Calculated properties

DFT-r2SCAN predicts that Hf4Rh5In in #123 has an interband ε2 at 3 eV of 11 and an interband ε2 at 5 eV of 13.